At the HSE06 hybrid DFT level, GeSi$_2$N$_4$ [P2$_1$/m] shows a net magnetic moment of 0.00 μB/formula unit.

At the r2SCAN meta-GGA level, Au$_3$Pd$_{20}$Ge$_6$ [Fm-3m] shows a net moment m per formula unit of 0.00 Bohr magnetons.

At the r2SCAN meta-GGA level, Cd$_3$TeSe$_2$ [Imm2] shows a magnetic moment of 0.00 μB per formula unit.

At the r2SCAN+rVV10 level, Re$_2$BrCl$_8$ [C2/m] shows a net moment per formula unit of 0.00 μB.

At the DFT (PBE) level, rock-salt CrN [Fm-3m] (remark: not the ground state) shows a total spin moment of 2.74 μB/formula unit.

According to HSE06 hybrid DFT, InBi$_3$O$_6$ [Cmc2$_1$] has a net moment m per formula unit of 0.00 Bohr magnetons.

According to PBE+U, MnLiF$_4$ [Pbcn] (remark: another spin order may be lower) has a magnetic moment per formula unit of 4.00 μB.

At the mBEEF level, ScMnNS [P4/mmm] (remark: another spin order may be lower) shows a net moment per formula unit of 4.57 μB.